First-principles data

When Mg on Si's site next to P on Si's site in α-quartz SiO2 [P3221] is calculated with DFT-r2SCAN (remark: the host may rearrange around Mg_Si–P_Si(+1); the host may rearrange around Mg_Si(0)), the binding energy of the complex (energy released on pairing) for ($\mathrm{Mg_{Si}}$-$\mathrm{P_{Si}}$)$^{•}$ from $\mathrm{Mg_{Si}}^{×}$ + $\mathrm{P_{Si}}^{•}$ is 1.05 eV.